Simulation summary

1. Li2NiO2 (P-3m1, No. 164), ++− spin pattern: HSE06 magnetic moment 0.1 μB per atom
2. SbSiTe4 (P-3, No. 147): r2SCAN+rVV10 (remark: the magnetic order is undecided) magnetic moment 0.0 μB per atom
3. Ni2O3 (C2/m, No. 12): r2SCAN+U magnetic moment 0.0 μB per atom
4. Y12Co6Cu (Im-3, No. 204): r2SCAN magnetic moment 0.1 μB per atom
5. VSCl (C2/m, No. 12), 2D slab, 2-layer: rVV10 magnetic moment 0.2 μB per atom
6. Mn2MoGe (I4/mmm, No. 139): r2SCAN magnetic moment 0.0 μB per atom
7. Sr6Rh5O15 (R32, No. 155): r2SCAN magnetic moment 0.0 μB per atom
8. Eu2NH (R-3m, No. 166): r2SCAN magnetic moment 3.5 μB per atom
9. NaMnO2 (P2/c, No. 13): r2SCAN magnetic moment 0.0 μB per atom
10. Mn3Si (Pm-3m, No. 221): LDA magnetic moment 1.1 μB per atom
11. LiNiF4 (P21/c, No. 14): r2SCAN+U magnetic moment 0.2 μB per atom
12. Sr2ScRuO6 (C2/m, No. 12): r2SCAN magnetic moment 0.0 μB per atom
13. UNi2B2C (I4/mmm), +2.25% uniaxial strain along [110], other dimensions held: r2SCAN magnetic moment 0.0 μB per atom
14. SmFe10Si2 (Immm, No. 71): r2SCAN (remark: 4f moments left out) magnetic moment 1.9 μB per atom [experiment: SmFe10Si2 (ThMn12 type, I4/mmm): saturation moment per atom 1.18 μB (293 K)]
15. Sc12HfIn3 (P4/mmm, No. 123): r2SCAN magnetic moment 0.3 μB per atom
16. CaCu10Zn2 (Fmmm, No. 69): r2SCAN magnetic moment 0.0 μB per atom
17. KFeBr3 (Pnma, No. 62): r2SCAN+U+rVV10 magnetic moment 0.0 μB per atom
18. Sc2V2O7 (C2/m): r2SCAN+U+rVV10 magnetic moment 0.2 μB per atom
19. As2Te2S (R-3m): HSE06+D3 magnetic moment 0.0 μB per atom
20. Li2HgSiTe4 (I-42m, No. 121): r2SCAN+rVV10 magnetic moment 0.0 μB per atom
21. NbVCo2Ge2 (Pm, No. 6): r2SCAN magnetic moment 0.0 μB per atom
22. CuAl2-type Cr2B, (100) surface, 7.6 Å thick film: PBEsol magnetic moment 0.3 μB per atom
23. BaZnOS (Cmcm, No. 63): r2SCAN+rVV10 magnetic moment 0.0 μB per atom
24. Ti6Sn2O (I4/mmm, No. 139): r2SCAN magnetic moment 0.0 μB per atom